Calculated properties

Formula	Space group	Case	Theory	Remark	Result
SnTaF$_6$	Fm$\bar{3}$m, no. 225	-	vdW-DF-cx	-	density of states within about 0.2 eV of the Fermi energy 1.521 states/eV per atom
Sr$_3$Au$_2$Zn$_9$	Immm, no. 71	-	r²SCAN	-	formation enthalpy -0.33 eV per atom
Y$_7$Co$_6$Sn$_{23}$	P$\bar{3}$m1, no. 164	-	r²SCAN	-	theoretical E$_g$ (with SOC) 0.00 eV
Li2ZrN2	P-3m1	-	r²SCAN	-	ab-plane effective electron mass 0.58 m₀; electron effective mass along c 5.0 m₀
Cu$_3$Sn(100) deposited on BAs(110)	-	-	r²SCAN+rVV10	this method failed a lab check: work of separation	work of separation (WoS) 1.62 J m⁻²
RbLaO2	R-3m	-	r²SCAN	-	incompressibility 71 GPa
B–N glass (59 at.% B and 41 at.% N, 3.486 g/cm3)	-	-	r²SCAN+rVV10	a learned potential made the glass; the glass is under strong stress	minimum thermal conductivity at 300 K (Cahill-Pohl model) 1.9 W/(m K); high-temperature amorphous limit of thermal conductivity (Cahill–Pohl) 5.9 W/(m K); longitudinal speed of sound 15.5 km s⁻¹; transverse speed of sound 9.32 km s⁻¹
Y2RuO6	P21/c	at 300 K	r²SCAN	-	κ$_L$,a 3.4 W/(m K); phonon thermal conductivity along b 4.0 W/(m K); phonon thermal conductivity parallel to c 2.8 W/(m K)